First-principles data

NiO₃Se in No. 12 | r²SCAN+U+rVV10 | field gradient Vzz (Ni): 5.99 ×10²¹ V/m² | field gradient's asymmetry (Ni): 0.61 | quadrupole coupling size (Ni): 23.5 MHz | highest NQR line (Ni): 12.4 MHz | field gradient Vzz (Se): -37.3 ×10²¹ V/m² | field gradient's asymmetry (Se): 0.03
C6H6Cl2CuN4 in P21 | r²SCAN+rVV10 shifted to the HSE06 gap | onset of direct absorption at 1 per μm: 2.93 eV | theoretical onset above band gap: 0.06 eV | onset of direct absorption at 10 per μm: 4.72 eV | direct absorption at 589 nm: 0.00 per μm | efficiency of an ideal solar cell 0.5 μm thick by direct absorption: 3.7 %